DFT results

SevenNet-l3i5 (machine-learned potential) run on Nb2SrLi2O7 (I4/mmm) finished: conventional cell volume (24 atoms) = 297.2 Å³, volume per atom = 12.38 Å³
GGA-PBE run on HfIn2ZnO6 (R-3) finished: unit cell volume (hexagonal axes, Z = 3) = 388.3 Å³